Simulation summary

K2ScPuO6 (Fm-3m) was studied in r2SCAN, where its spacing between the uppermost valence band and the next one of like spin equals 0.00 eV. Within r2SCAN, intermetallic Pa$_5$Zr (C2/m) is found to have a D(E$_F$) of 1.75 per eV per atom. Within r2SCAN, CaGe2 (P63mc) is found to have an abs. cross section per particle volume (small sphere in water, 400–700 nm) of 6.2 μm²/μm³ and an abs. cross section per particle volume (small sphere in water, 700–1350 nm) of 1.5 μm²/μm³. strontium cobalt iridium oxide (Sr$_3$CoIrO$_6$) (C2/c) was studied in r2SCAN+U, where its average Bader volume of Sr equals 15.9 Å3, its average Bader volume of Co equals 11.1 Å3, its average Bader volume of Ir equals 11.7 Å3 and its average Bader volume of O equals 13.1 Å3. iron cobalt silicide (Fe$_8$Co$_2$Si) (C2/m) was studied in r2SCAN, where its enthalpy of formation equals -0.1 eV/atom. Within r2SCAN, ordered CaGa$_{0.5}$Al$_{0.5}$ (Cmcm) is found to have a ħω_p of 3.96 eV, a r.m.s. Fermi speed of 5.33 ×10⁵ m/s, a ρλ of 17.8 ×10⁻¹⁶ Ω m², a smallest intraband plasma frequency of 3.09 eV, a largest intraband plasma frequency of 4.40 eV and a ρλ product along the best axis of 14.4 ×10⁻¹⁶ Ω m². hexagonal Er3CuGeS7 (P63, #173) was studied in r2SCAN, where its electron Fröhlich coupling constant equals 1.24, its conduction-band polaron binding energy equals 40 meV, its electron-polaron mass m$_{pol}$ equals 0.77 m₀, its valence-band Fröhlich constant equals 1.57, its E$_b$ (hole polaron) equals 51 meV and its hole effective mass including the polaron correction equals 1.3 m₀. intermetallic CaMg$_2$Au$_2$ (I4/mmm) was studied in MACE-MPA-0 (machine-learned potential), where its lowest q = 0 optical phonon frequency ν$_{opt}$ (minus sign if imaginary) equals 59.72 cm-1. Within r2SCAN, intermetallic La$_2$YRu (Pnma) is found to have an ε$_2$ at 0.5 eV excluding the intraband (Drude) term of 103, an ε$_2$ at 0.75 eV excluding the intraband (Drude) term of 70, an ε$_2$ at 1 eV excluding the intraband (Drude) term of 40, an ε$_2$ at 1.25 eV excluding the intraband (Drude) term of 34, an ε$_2$ at 1.5 eV excluding the intraband (Drude) term of 25 and an ε$_2$ at 2 eV excluding the intraband (Drude) term of 22. The (100) surface of LiCl2 (P-1) (10.5 Å film) was studied in PBEsol, where its average distance from each atom to its closest neighbor equals 2.245 Å, its extent of the slab's atomic coordinates along the surface normal equals 8.460 Å and its shortest interatomic distance d$_{min}$ equals 2.051 Å. calcium cerium tantalum nitride (Ca$_2$CeTaN$_4$) (P2/m) was studied in r2SCAN, where its distance between the nearest tantalum and nitrogen atoms equals 2.12 Å, its distance between the nearest cerium and nitrogen atoms equals 2.38 Å and its distance between the nearest calcium and nitrogen atoms equals 2.44 Å. Within r2SCAN+U, Ti$_4$CO$_5$ (C2/m) is found to have an unscreened free-electron (Drude) plasma energy of 2.56 eV, a lowest of the three principal unscreened plasma energies of 1.04 eV, a lowest plasmon energy of 12.36 eV, an α$_s$ (opaque sample) of 66 %, a daylight transmission at 10 nm thickness of 74 % and a hyperbolic spectral bandwidth Δ(ħω) of 0.22 eV.